{"formula": "Sc₂NCl₂", "sg": "P3̄m1, #164", "xc": "r²SCAN+rVV10", "cell volume V (Z = 1) [Å³]": 85.25, "volume per atom [Å³]": 17.05}
{"formula": "SrCdPb", "sg": "Pnma, #62", "xc": "DFT (r2SCAN)", "cell volume V (12 atoms) [Å³]": 365.6, "volume per atom [Å³]": 30.47}
{"formula": "ScSi₂ (scandium disilicide)", "sg": "Cmcm, #63", "xc": "PET-OMAD-S (machine-learned potential)", "cell volume V (12 atoms) [Å³]": 194.9}
{"formula": "Ga₂NSb", "sg": "Cm, #8", "xc": "DFT (LDA)", "cell volume V [Å³]": 440.1, "number of formula units Z": 6}